compound & symmetry & theory & result \\
\hline
monoclinic gallium fluoride (Ga$_2$F$_3$) & C2/m & AM05 & conventional cell volume 291.6 Å³; number of formula units Z 4; volume per atom 14.58 Å³ \\
rhombohedral neodymium titanium tin oxide (Nd$_4$Ti$_3$SnO$_{14}$) & R-3m & DFT (r2SCAN) & conventional cell volume (hexagonal axes) 843.5 Å³; number of formula units Z 3 \\
trigonal indium aluminum nitride (In$_2$AlN$_3$) & P3m1 & PET-OMat-S (machine-learned potential) & cell volume 85.21 Å³; number of formula units Z 1 \\
monoclinic strontium hafnium tin nitride (Sr$_2$HfSnN$_4$) & P2/m & hybrid DFT (HSE06) & volume of the unit cell 114.5 Å³; number of atoms in the cell 8 \\
Ni6AlGaSi4 & P6/mmm & DFT (r2SCAN) & volume of the unit cell 154.5 Å³; number of formula units Z 1 \\
rhombohedral La$_3$YNi$_{14}$ intermetallic & R3m & DFT (PBEsol) & volume of the conventional unit cell (hexagonal axes) 763.8 Å³; number of formula units Z 3 \\
Cs2RbI3Br6 & C2/m & DFT (r2SCAN) & unit-cell volume 957.6 Å³; number of atoms in the cell 24 \\
tetragonal YZn$_{11}$ intermetallic & I4$_1$/amd & DFT (r2SCAN) & conventional cell volume (Z = 4) 729.6 Å³ \\